Simulation summary

At the r2SCAN+rVV10 level, RhH2 [Fm-3m] shows a net magnetic moment of 0.00 μB per formula unit.

At the r2SCAN+U level, NaCoRuCl6 [C2] shows a net magnetic moment of 0.00 μB per formula unit.

At the r2SCAN meta-GGA level, YFeCoSi2 [I-4m2] shows a net magnetic moment of 0.22 μB per formula unit.

According to HSE06+D3(BJ), HfZrVTe6 [R3] (remark: another spin order may be lower) has a net magnetic moment of 1.57 μB per formula unit.

At the r2SCAN meta-GGA level, SmZnPO [R-3m] (remark: 4f moments left out) shows a net magnetic moment of 0.00 μB per formula unit.

According to r2SCAN meta-GGA, VCu5Au6 [Immm] has a net magnetic moment of 0.00 μB per formula unit.

At the r2SCAN meta-GGA level, YCo2Si [Pnma] shows a net magnetic moment of 0.00 μB per formula unit.

According to r2SCAN+rVV10, BaCoAsO6 [P312] (remark: another spin order may be lower) has a net magnetic moment of 2.00 μB per formula unit.

At the r2SCAN meta-GGA level, τ-MnAl [P4/mmm] (remark: other calculations of this phase find no net moment) shows a net magnetic moment of 2.57 μB per formula unit.

At the PBE+U level, Na4CuMnF8 [P4/mmm] (remark: another spin order may be lower) shows a net magnetic moment of 5.94 μB per formula unit.

According to r2SCAN meta-GGA, Rb2TiTe3O12 [R-3m] has a net magnetic moment of 0.00 μB per formula unit.

According to vdW-DF-cx, LiNbTeO6 [P3] has a net magnetic moment of 0.00 μB per formula unit.

According to DFT (PBE), Co3Fe2Ni [Pmm2] (remark: another spin order may be lower) has a net magnetic moment of 10.58 μB per formula unit.

According to r2SCAN meta-GGA, CaZnBi2 [I4/mmm] has a net magnetic moment of 0.00 μB per formula unit.

At the optPBE-vdW level, TaRhCoZn [F-43m] (remark: other calculations of this phase find no net moment) shows a net magnetic moment of 0.64 μB per formula unit.

According to r2SCAN meta-GGA, wurtz-kesterite Ag2FeSiS4 has a net magnetic moment of 0.00 μB per formula unit.

According to r2SCAN meta-GGA, VCo2Pb [Fm-3m] (remark: another spin order may be lower) has a net magnetic moment of 3.00 μB per formula unit.

At the HSE06+D3 level, Sb2OS2 [P-1] shows a net magnetic moment of 0.00 μB per formula unit.

At the DFT (PBE) level, PdNiAu2 [P4/mmm] (remark: other calculations of this phase find no net moment) shows a net magnetic moment of 0.51 μB per formula unit.

At the r2SCAN meta-GGA level, Sc4SiSe3 [I4/mmm] shows a net magnetic moment of 0.00 μB per formula unit.

At the r2SCAN meta-GGA level, Ag2FeSn3Se8 [R-3m] shows a net magnetic moment of 0.00 μB per formula unit.

At the r2SCAN+rVV10 level, NbSbSe4 [C2/c] shows a net magnetic moment of 0.00 μB per formula unit.

At the r2SCAN+U level, CeMoO3 [Pnma] (remark: the magnetic order is undecided) shows a net magnetic moment of 1.0 μB per formula unit.

According to r2SCAN meta-GGA, Hf3ZrSi4O16 [P-4m2] has a net magnetic moment of 0.00 μB per formula unit.